First-principles data

| Compound | Space group | System | Theory | Result |
|---|---|---|---|---|
| YMg5Rh | Cmcm | (001) face, terminated by a half-occupied layer of Mg over Mg and Mg | r2SCAN meta-GGA | Mg surface-atom displacement along the outward normal, referenced to the slab center -0.25 Å |
| NbCoIrZn | F-43m | (110) face, terminated by NbCoIrZn over NbCoIrZn | r2SCAN meta-GGA | Nb surface-atom displacement along the outward normal, referenced to the slab center -0.04 Å; Co surface-atom displacement along the outward normal, referenced to the slab center -0.11 Å; Ir surface-atom displacement along the outward normal, referenced to the slab center -0.10 Å; Zn surface-atom displacement along the outward normal, referenced to the slab center 0.16 Å |
| BaAl2Te4 | P4/nbm | (100) face, terminated by 2 Te over BaAl2 | r2SCAN+rVV10 | Te surface-atom displacement along the outward normal, referenced to the slab center 0.05 Å |
| TaW3 | Cmcm | (001) surface, ending in TaW3 over TaW3 | r2SCAN meta-GGA | Ta surface-atom displacement along the outward normal, referenced to the slab center 0.00 Å; W surface-atom displacement along the outward normal, referenced to the slab center -0.08 Å |
| BaF4 | P21/m | (011) face, terminated by a half-occupied layer of F over a half-occupied layer of F and F | r2SCAN meta-GGA | F surface-atom displacement along the outward normal, referenced to the slab center 0.26 Å |
| Sc3SnB | Pm-3m | (110) face, terminated by a half-occupied layer of Sc over ScSnB | r2SCAN meta-GGA | Sc surface-atom displacement along the outward normal, referenced to the slab center -0.43 Å |
| lithium indium tungstate | C2/c | (010) face, terminated by 4 O over In | r2SCAN meta-GGA | O surface-atom displacement along the outward normal, referenced to the slab center 0.03 Å |
| yttrium sesquiselenide | Fddd | (103) face, terminated by Y2Se3 over Y2Se3 | r2SCAN+rVV10 | Y surface-atom displacement along the outward normal, referenced to the slab center -0.14 Å |
| La2ZnRhO6 | P21/c | (11-3) face, terminated by O over 3 O | r2SCAN meta-GGA | O surface-atom displacement along the outward normal, referenced to the slab center -0.18 Å |
| Pb3O4 | Pbam | (110) surface, ending in O over 2 Pb | r2SCAN meta-GGA | O surface-atom displacement along the outward normal, referenced to the slab center -0.07 Å |
| EuPdGa3 | Cmcm | (110) surface, ending in Ga over 2 Ga | r2SCAN meta-GGA | Ga surface-atom displacement along the outward normal, referenced to the slab center -0.06 Å |
| Cu3SbS4 | Pmn21 | (110) surface, ending in CuS over S | r2SCAN meta-GGA | Cu surface-atom displacement along the outward normal, referenced to the slab center -0.57 Å; S surface-atom displacement along the outward normal, referenced to the slab center 0.03 Å |